Q: What does r2SCAN+rVV10 give for Hf6Ge7Se7 (space group P2/c)?
A: The cell volume V is 775.2 Å³, the number of formula units Z is 2 and the volume per atom is 19.38 Å³.

Q: What does HSE06 hybrid DFT give for Ba4Se3Te (space group Pmmm)?
A: The cell volume (8 atoms) is 306.7 Å³.

Task: estimate the DFT (PBE) result for InCl (space group Pnma).
Answer: volume of the conventional unit cell 250.8 Å³ and number of atoms in the cell 8

Task: estimate the r2SCAN meta-GGA result for Ga3Al4NAs6 (space group R3m).
Answer: conventional cell volume (hexagonal axes) 881.4 Å³ and number of formula units Z 3